Computed values

We ran PET-OMAD-S (machine-learned potential) on NbPt3 in Pmmn (-1% biaxial strain in the (001) plane) and found that its strain energy Es is 4.521 meV/atom and its avg. in-plane stress (+ = tension) is -4.885 GPa.

We ran GGA-PBEsol on Mg2SSe in P-4m2 (uniaxial strain ∥ [001]: -1.2%) and found that its strain energy Es is 0.264 meV/atom and its uniaxial normal stress (compression negative) is -0.278 GPa.

When Mn6N in P-31m (+0.8% (0001) biaxial strain) is calculated with SevenNet-l3i5 (machine-learned potential), the strain energy Es is 0.908 meV/atom and the avg. in-plane stress (+ = tension) is 1.800 GPa.

When Mg8SeTe7 in Pmm2 (under uniaxial strain of +4.5% in the [010] direction, other dimensions fixed) is calculated with CHGNet 0.3.0 (machine-learned potential), the strain energy Es is 10.04 meV/atom and the uniaxial normal stress (compression negative) is 2.102 GPa.

When black phosphorus in Cmce ([100]–[001] shear strain: +1.5%) is calculated with optPBE-vdW, the strain energy Es is 0.753 meV/atom and the shear stress is 0.776 GPa.

We ran GGA-PBEsol on AlGa in R-3m (-1.5% (0001) biaxial strain) (remark: doubtful: the k-mesh, or the interpolation on it, may be too coarse) and found that its strain energy Es is 3.103 meV/atom and its avg. in-plane stress (+ = tension) is -1.063 GPa.

When Ti4Co2AgIn4 in P2/m (-1.2% biaxial strain in the (001) plane) is calculated with r²SCAN, the strain energy Es is 3.176 meV/atom and the avg. in-plane stress (+ = tension) is -2.340 GPa.